DFT results

Crystal, Space group, Case, Functional, Remark, Result, measured
Tl3(B12H12)Cl, R-3m, -, r2SCAN meta-GGA, -, mean electron mass 0.95 electron masses, -
Hf4IrSi, P4/mcc, -, r2SCAN meta-GGA, -, states at Fermi level with spin-orbit coupling 1.11 per eV per atom; cohesive energy with spin-orbit coupling 6.57 eV/atom, -
ordered Rb2Te0.5Se0.5, P4/mmm, -, r²SCAN+rVV10, -, energy of formation -1.22 eV per atom, -
Ta3W2Ru, Cmm2, -, DFT (PBEsol), -, bulk modulus 262 GPa, -
MnNiP(001) surface, P4/nmm, 11.6 Å film, r2SCAN meta-GGA, -, density of states within about 0.2 eV of the Fermi level 0.443 states/eV per atom; spin polarisation near the Fermi level 50.72 %; largest spin moment on one atom 4.052 μB, -
Si19.8Al9.5Sc6.7Y3.6O42.9N17.5 glass, -, -, a learned potential, -, density 3.174 g/cm³; number density 80.906 atoms/nm³; mean coordination of the cations 4.573, -
ordered Mg0.4Zn0.6Se, Imm2, on the lattice of Mg2Zn3S5, r2SCAN meta-GGA, -, hole mass (harmonic mean over directions) 0.392 m_e, -
CaAlSiN3, P21, at 300 K, r2SCAN meta-GGA, -, lattice thermal conductivity (a) 20 W/(m K); lattice thermal conductivity (b) 24 W/(m K); lattice thermal conductivity (c) 21 W/(m K), -
monazite-type CaSO4, -, at 300 K, r2SCAN meta-GGA, -, lattice thermal conductivity 1.9 W/(m K); isotopically pure lattice thermal conductivity 1.9 W/(m K); lattice thermal conductivity in 100 nm grains 1.7 W/(m K); lattice thermal diffusivity 0.82 mm²/s; isochoric heat capacity 2.30 MJ/(m³ K); heat capacity weighted anharmonic linewidth percent of frequency 3.0, "CaSO4 (anhydrite, Cmcm): thermal conductivity 5.6 W/(m K) (298 K, k11 tensor component)"
RbKPoSe4, Cm, -, r²SCAN+rVV10, -, volume 31.4 Å³ per atom, -
NaAgFe2S4, Pc, -, r2SCAN meta-GGA, -, energy above competing phases 11 meV/atom; cohesive energy 3.80 eV/atom, -
Zr2PbGeS6Se2, Cm, "+1% biaxial strain in the (100) plane, other dimensions held", TASK, -, calculated smallest direct gap 1.322 eV, -
CaB4O6F2, P-1, holes in the valence band, r²SCAN+SOC, "The holes are so heavy that they may hop rather than move in bands, which the calculation assumes", Seebeck coefficient at 600 K (doping 1e+18 per cm³) 822 μV/K; Seebeck coefficient at 600 K (doping 1e+19 per cm³) 624 μV/K; Seebeck coefficient at 600 K (doping 1e+20 per cm³) 425 μV/K; Seebeck coefficient at 600 K (doping 1e+21 per cm³) 221 μV/K, -
YSc2In, P4/mmm, -, r2SCAN meta-GGA, -, "electrons per atom (filled shells, Y 4d) 2.3; band centre from the Fermi level (filled shells, Y 4d) -1.33 eV; electrons per atom (filled shells, Sc 3d) 1.8; band centre from the Fermi level (filled shells, Sc 3d) -1.00 eV; electrons per atom (filled shells, In 5s) 1.2; band centre from the Fermi level (filled shells, In 5s) -5.80 eV", -
HgGa4As4S, R3m, at 300 K, r2SCAN meta-GGA, -, lattice thermal conductivity (a) 8.2 W/(m K); lattice thermal conductivity (b) 8.2 W/(m K); lattice thermal conductivity (c) 1.9 W/(m K), -
Lu5Re2C7, Cmmm, -, r2SCAN meta-GGA, -, volume 13.3 Å³ per atom, -
SrLaRhO4, I4mm, -, r2SCAN meta-GGA, -, "electrons per atom (filled shells, La 5d) 1.2; band centre from the Fermi level (filled shells, La 5d) -4.29 eV; electrons per atom (filled shells, La 4f) 0.2; band centre from the Fermi level (filled shells, La 4f) -3.34 eV; electrons per atom (filled shells, Rh 4d) 7.3; band centre from the Fermi level (filled shells, Rh 4d) -3.20 eV", -
Zr3VFe4, P4/mmm, -, r2SCAN meta-GGA, -, field gradient Vzz (V) -0.59 ×10²¹ V/m²; field gradient's asymmetry (V) 0.00; quadrupole coupling size (V) 0.743 MHz; highest NQR line (V) 0.159 MHz, -
Na2LiPdF6, P21/c, -, r2SCAN meta-GGA, -, volume 11.6 Å³ per atom, -
m-HfO2, -, O_i center, HSE06 hybrid DFT, -, transition level above valence band (+2/+1) 0.89 eV; transition level below conduction band (+2/+1) 4.79 eV; transition level above valence band (+1/0) 0.91 eV; transition level below conduction band (+1/0) 4.78 eV; transition level above valence band (0/-2) 2.48 eV; transition level below conduction band (0/-2) 3.20 eV, -
CrP4O11, P21/c, -, r²SCAN+U, -, energy above hull 73 meV/atom; density 2.64 g/cm³, -
film of IrSn2 on Si (111), -, -, r²SCAN with HSE06 band edges, this method failed its lab check, electron barrier 0.74 eV; hole barrier 0.38 eV, -
Cu2HgIn2S5, Cm, -, r2SCAN meta-GGA, -, calculated band gap 0.00 eV, -
AgAlSe2, Pna21, -, DFT (PBEsol), -, hole mass (harmonic mean over directions) 0.382 m_e, -